lanthanum bismuth oxide (La3BiO7) in Cmcm, orthorhombic, temperature: 300 / Boltzmann equation in the hybrid HSE06 / average κ_L at 300 K (HSE06, BTE) 2.40 W/(m K) / lattice thermal conductivity along the least conductive direction at 300 K (BTE, HSE06) 1.84 W/(m K) / lattice thermal conductivity anisotropy ratio κ_max/κ_min at 300 K (BTE, HSE06) 1.72 / mean relative phonon linewidth at 300 K (BTE, HSE06) 5.82 % / coherence (tunnelling) conductivity normalised to total κ_L at 300 K (HSE06 + BTE) 21.08 %
radium nickel oxide (RaNiO3) in P63/mmc, hexagonal, temperature: 300 / Boltzmann equation in the hybrid HSE06 / average κ_L at 300 K (HSE06, BTE) 20.18 W/(m K) / κ_L along the lowest-κ_L direction (HSE06, 300 K) 1.78 W/(m K) / HSE06 anisotropy ratio (max/min) of the lattice thermal conductivity at 300 K 32.0 / mode-averaged phonon linewidth normalized by frequency at 300 K with the HSE06 hybrid functional 2.0 % / coherence (tunnelling) conductivity normalised to total κ_L at 300 K (HSE06 + BTE) 1.18 %